DFT results

| Crystal | Space group | System | Theory | Remark | Result |
|---|---|---|---|---|---|
| Cd<sub>3</sub>AsCl<sub>2</sub>Br | Pm | neutral Cl monovacancy (2-fold site), supercell of 28 atoms | DFT (LDA) | doubtful: a missing or small moment may come from starting with too little spin, or none | net spin moment of the cell 0.000 μB; largest spin moment on one atom 0.000 μB |
| Ag2CrGaF8 | Cmmm | neutral F vacancy (next to 1 Cr), 24-atom cell | r²SCAN+rVV10 | - | net spin moment of the cell 7 μB; largest spin moment on one atom 3.132 μB |
| GaK<sub>4</sub>Br<sub>5</sub> | I4 | neutral Br monovacancy (5-fold site), supercell of 30 atoms | DFT-PBEsol | - | net spin moment of the cell 1 μB; largest spin moment on one atom 0.269 μB |
| cubic BaFeO3 | Pm-3m | Ta substituting for Ba, 1 in 8 | DFT-PBEsol | doubtful | net spin moment of the cell 27.28 μB |
| WNiO<sub>4</sub> | P2/c | Sb substitutional on W, 25% Sb doping | DFT-r2SCAN | not the ground state | net spin moment of the cell 7 μB; largest spin moment on one atom 1.656 μB |
| alpha-CdP<sub>2</sub> | - | Fe substitutional on Cd, 12.5% Fe doping | TASK | - | net spin moment of the cell 4 μB; largest spin moment on one atom 3.421 μB |
| Ga<sub>4</sub>CdP<sub>4</sub>S | Cm | Ti substitutional on Ga (site 2 of 4), 1 out of 12 | DFT-r2SCAN | - | net spin moment of the cell 1 μB; largest spin moment on one atom 0.742 μB |
| ilmenite-type ZnSnO3 | R-3 | Co substituting for Sn, 1 in 8 | DFT-PBEsol | - | net spin moment of the cell 1 μB; largest spin moment on one atom 0.727 μB |
| Sr<sub>4</sub>P<sub>2</sub>ClBr | P2/m | K substitutional on Sr (next to 1 Br, 2 Cl and 3 P), 1 out of 16 | r²SCAN+D3(BJ)-ATM | - | net spin moment of the cell 1 μB; largest spin moment on one atom 0.286 μB |
| wolframite-type TaScO<sub>4</sub> | - | Ag substitutional on Sc, 25% Ag doping | mBEEF | - | net spin moment of the cell 2 μB; largest spin moment on one atom 0.807 μB |
| Al<sub>5</sub>Ga<sub>3</sub>P<sub>5</sub>As<sub>3</sub> | Cm | Si substitutional on Al (site 2 of 5), 10% Si doping | DFT-HSE06 | doubtful | net spin moment of the cell 0.000 μB; largest spin moment on one atom 0.000 μB |
| Sc<sub>2</sub>Ba<sub>2</sub>O<sub>5</sub> | C2/c | N substitutional on O (site 2 of 4), 1 out of 20 | r²SCAN+D3(BJ)-ATM | - | net spin moment of the cell 1 μB; largest spin moment on one atom 0.722 μB |